crystal & space group & case & functional & remark & result \\
\hline
Pd7 Sn1 & Fm-3m & - & GFN1-xTB (tight binding) & - & lowest optical phonon at the zone centre (negative if imaginary) 81.56 cm⁻¹ \\
Ag2 Cl9 K3 Mn1 & P-3m1 & - & DFT-HSE06 & - & calculated band gap 0.00 eV \\
TaWIrCo5 & Amm2 & - & DFT (LDA) & doubtful: it includes the strain energy of another functional's geometry & formation energy -0.30 eV/atom \\
Al2 Ca1 Ge2 O8 & P-3 & - & DFT-r2SCAN & - & electrons per atom (filled shells, O 2p) 5.2; band centre from the valence band top (filled shells, O 2p) -2.22 eV \\
Ba3 In2 O6 & I4/mmm & at 300 K & DFT-r2SCAN & - & cubic forces at classical thermal displacements percent of harmonic 18; four phonon percent of heat carrying phonons scattering 18; tunnelling percent of conductivity 15 \\
Co1 Pt2 Sn3 & P63/mmc & - & DFT-r2SCAN & - & shear modulus 53 GPa; Young's modulus 139 GPa \\
film of hexagonal TaB2 (0001) on orthorhombic ScAlN2 (010) [wurtzite (10-10)] & - & - & r2SCAN+rVV10 with HSE06 band edges & this method failed a lab check: a barrier's change between two metals on one substrate & electron barrier 1.53 eV; hole barrier 2.67 eV \\
Ni3 Pd3 Sc2 & Pmmm & - & DFT-r2SCAN & - & nearest neighbours (Ni–Ni) 2.66 Å; nearest neighbours (Ni–Pd) 2.66 Å; nearest neighbours (Sc–Pd) 2.68 Å \\
Cu8 Fe6 O15 Sr2 & C2 & - & r2SCAN+U & - & bulk modulus 66 GPa \\
Mn3 Ru4 Zn1 & R-3m & - & DFT-PBEsol & - & volume 12.8 Å³/atom \\
Al1 Au4 La1 Sc2 & R-3m & - & DFT-r2SCAN & - & resistivity times mean free path along worst axis 35.3 ×10⁻¹⁶ Ω m² \\
Cl5 Nb3 O2 & Pnnm & - & DFT-r2SCAN & - & nearest neighbours (Nb–O) 2.01 Å; nearest neighbours (Nb–Cl) 2.42 Å \\